DFT results

formula & symmetry & case & theory & remark & result \\
\hline
Nd(SeO3)Cl & Pnma & - & r2SCAN & - & average net Bader charge per Nd atom 2.29 e; average net Bader charge per Se atom 2.11 e; average net Bader charge per Cl atom -0.75 e; average net Bader charge per O atom -1.22 e \\
intermetallic Zn2Ga5Al4 & P-1 & - & r2SCAN & - & rigidity modulus 6.4 GPa; modulus of elasticity in tension 18.8 GPa; Poisson's coefficient ν 0.46; ρ 5.43 g/cc; bulk modulus −V(∂P/∂V) 70.7 GPa; universal anisotropy 6.5 \\
titanium cobalt aluminum carbide (Ti3CoAl2C) & Fd-3m & - & r2SCAN & - & number of electrons in occupied 3d states per Ti atom 2.8; normalized first moment of the occupied Ti 3d projected density of states about EF -1.86 eV; number of electrons in occupied 3d states per Co atom 8.0; normalized first moment of the occupied Co 3d projected density of states about EF -1.64 eV; number of electrons in occupied 3p states per Al atom 2.5; normalized first moment of the occupied Al 3p projected density of states about EF -2.95 eV \\
silver nickel rhodium fluoride (Ag2NiRhF8) & P2/m & evaluated at temperature T = 300 K & r2SCAN+U & - & κph 1.7 W/(m·K); phonon thermal conductivity of the isotopically pure crystal 1.7 W/(m·K); lattice thermal conductivity at a grain size of 100 nm 1.6 W/(m·K); lattice thermal diffusivity (D_lat) 0.66 mm²/s; CV/V 2.59 MJ/(m³ K); Cv-weighted anharmonic phonon linewidth as % of frequency 7.5 \\
Fe(BF4)F & C2/c & - & r2SCAN+U & - & ΔE_hull 5 meV atom⁻¹; ρ 2.93 g/cc \\
bismuth cobalt oxide (Bi3CoO6) & Cmc21 & - & r2SCAN+U & - & unsigned on-site spin magnetic moment (Co, w/ SOC) 2.74 μB \\
CdAsO2Cl & P21/m & - & r2SCAN & - & ρ 4.992 g/cc; mean NN distance 2.064 angstrom; lattice constant a 6.233 angstrom; lattice parameter b 3.934 angstrom; c lattice constant 7.128 angstrom; angle β between the conventional lattice vectors a and c 104.1 ° \\
intermetallic Ce5Sn3 & I4/mcm & - & r2SCAN & - & atomization energy per atom 4.45 eV atom⁻¹; ρ 7.01 g/cc; spin-orbit-corrected formation energy per atom -0.746 eV atom⁻¹ \\
Gd2Ge2O7 & P1 & - & r2SCAN & - & incompressibility 121 GPa \\
intermetallic SrCaNi4Sn2 & P-6m2 & - & r2SCAN & - & unscreened free-carrier plasma energy ħω_p 5.11 eV; minimum principal-axis bare plasma energy ħω_p,min 2.22 eV; ħω of the lowest plasmon 12.08 eV; plasmonic FOM (−Re ε/Im ε) at 633 nm 0.05; solar absorptance of an opaque sample 44 %; visible light transmittance of a 10 nm film 37 % \\
Mo2Rh2Pt5 & C2/m & - & r2SCAN & - & absorption cross section per unit volume of a small sphere in water from 400 to 700 nm 7.0 μm²/μm³; absorption cross section per unit volume of a small sphere in water from 700 to 1350 nm 2.3 μm²/μm³ \\
Sr2GeSiN4 & I-4 & - & r2SCAN & - & lowest zone-center optical phonon frequency (negative if imaginary) 131.5 cm-1; ⟨ε∞⟩ 4.982; zero-frequency electronic refractive index (directional average) 2.232; optical birefringence (extraordinary minus ordinary) -0.087 \\
calcium titanium oxide (CaTiO3) & Cmcm & mobile electrons & HSE06+SOC & - & (S²σ/τ)_max at room temperature subject to abs(S) ≥ 100 μV/K 17 ×10¹⁰ W/(m K² s) \\
iron titanium niobium oxide (FeTiNbO6) & P42nm & - & r2SCAN+U & - & Weiss temperature -24 K \\
MgGe2O5 & P-1 & evaluated at temperature T = 300 K & r2SCAN & - & phonon frequency below which 50% of the heat is carried 88 cm-1; phonon frequency below which 90% of the heat is carried 251 cm-1 \\
rutile GeO2 & - & N substituting for O complexed with the H interstitial (N(O)–H(i)) & HSE06 & N_O–H_i(+6) can rearrange into a lower defect; N_O–H_i(+6) may not be converged; the host may rearrange around N_O–H_i(+6) & total magnetic moment in charge state +6 0 μB \\
film of HoS (100) (Fm-3m) on NdZn (100) (Pm-3m), lattice match 2 & - & - & r2SCAN+rVV10 & - & work of interfacial separation 1.40 J/m²; closest atomic contact across the interface 2.41 angstrom; contact potential difference V_CPD -1.72 eV \\
K2AuAsS4 & P21/m & - & r2SCAN+rVV10 & - & √⟨u²⟩ per Cartesian component for K at 0 K 0.071 angstrom; √⟨u²⟩ per Cartesian component for Au at 0 K 0.045 angstrom; √⟨u²⟩ per Cartesian component for As at 0 K 0.044 angstrom; √⟨u²⟩ per Cartesian component for S at 0 K 0.063 angstrom \\
intermetallic Ba2PdIn3 & Cm & - & r2SCAN & - & average volume per atom 31.0 Å³ per atom \\
Ca2GaGeP & P21/m & electrons & r2SCAN+SOC & The undoped crystal's own electrons and holes change the coefficient by 10 μV/K or more up to 10¹⁹ per cm³ at 300 K, up to 10²⁰ at 600 K and up to 10²⁰ at 900 K, and the second set's often at heavier doping and lower temperature too. Those values, of which some even have their sign reversed, hang on the gap, and on giving electrons and holes the same relaxation time. r2SCAN usually makes a gap too narrow. HSE06 gives these bands a gap of 0.34 eV & maximum PF/τ at room temperature 17 ×10¹⁰ W/(m K² s); maximum PF/τ at 600 K 35 ×10¹⁰ W/(m K² s); maximum PF/τ at 900 K 43 ×10¹⁰ W/(m K² s) \\
magnesium molybdenum nitride (MgMoN2) & P63/mmc & ε_biax = +2.4% in the (11-20) plane, all other strains zero & r2SCAN & - & lowest zone-center optical phonon frequency (negative if imaginary) 108.6 cm-1 \\
titanium germanide (Ti2Ge) & P-62m & - & rev-vdW-DF2 & - & net spin moment 0.00 μB/atom \\
cesium terbium zinc selenide (CsTbZnSe3) & Cmcm & Mg substituting for Tb (Mg(Tb)) & r2SCAN+rVV10 with HSE06 band edges & further charges may be stable; 4f levels left out & (−1/0) acceptor level above the valence band 0.70 eV; (−1/0) acceptor level below the conduction band 2.29 eV \\
Cd2Zn6SeSTe6 & Cm & - & HSE06 & - & average volume per atom 28.5 Å³ per atom \\
manganese chromium titanium telluride (Mn2CrTiTe6) & R3 & - & r2SCAN+rVV10 & - & ρ × λ (worst axis) 54.9 ×10⁻¹⁶ Ω m²; spin polarization of the current 78 % \\
silver gallium selenide (AgGa2Se4) & I-4 & Cd substituting for Ga (Cd(Ga)) (site 2 of 2), 1 of 10 replaced & TM & - & N(E) within ~0.4 eV of EF 0.649 states/eV per atom \\
rubidium potassium copper antimonide (Rb3K2CuSb2) & R-3m & - & r2SCAN+rVV10 & - & Vzz at the K nucleus 0.98 ×10²¹ V/m²; EFG asymmetry (K) 0.00; size of the K NMR quadrupolar coupling CQ 1.43 MHz; highest nuclear quadrupole resonance frequency of potassium 0.717 MHz; Vzz at the Cu nucleus -8.79 ×10²¹ V/m²; EFG asymmetry (Cu) 0.00 \\
intermetallic Sc2MgPt2 & P4/mbm & - & r2SCAN & - & N_3d(EF) of Sc in states/(eV·Sc atom) 1.09; N_5d(EF) of Pt in states/(eV·Pt atom) 0.17 \\
NaMg2InSe3S & Cm & - & r2SCAN & - & conduction-band effective mass 0.25 m_e \\
ordered PtSi0.75Ge0.25 & Pm & - & PET-MAD-S 1.6 (machine-learned potential) & - & average volume per atom 15.5 Å³ per atom \\
Sn4Ge4SeSTe6 & Pm & +2% isotropic strain within the (001) plane & PET-OMAD-S (machine-learned potential) & - & average volume per atom 27.3 Å³ per atom \\
Rb3KNa2Br6 & C2/m & - & r2SCAN+rVV10 & - & ΔE_hull 28 meV atom⁻¹; atomization energy per atom 3.11 eV atom⁻¹; ρ 3.33 g/cc \\